{"formula": "PtICl3", "sg": "C2/m", "xc": "r²SCAN+rVV10", "mean Bader effective charge Q_B of Pt [e]": 0.68, "mean Bader effective charge Q_B of I [e]": 0.41, "mean Bader effective charge Q_B of Cl [e]": -0.37}